r²SCAN run on Bi15 Nb1 O48 Sc16 in P1 finished: volume of the unit cell (80 atoms) = 1088 Å³, volume per atom = 13.60 Å³
vdW-DF2 run on I1 N1 U1 in P4/nmm finished: unit-cell volume (Z = 2) = 161.1 Å³, volume per atom = 26.85 Å³
PET-OMat-S (machine-learned potential) run on Ag1 In1 Ni2 in P-3m1 finished: cell volume V = 202.8 Å³, number of formula units Z = 3
MACE-MPA-0 (machine-learned potential) run on Au2 In1 Sb1 in P2_1/m finished: unit cell volume (8 atoms) = 184.4 Å³, volume per atom = 23.05 Å³